First-principles data

Calculations on Sr2Cu2HfSe5 in C2/m with r2SCAN yield a compression modulus of 52 GPa.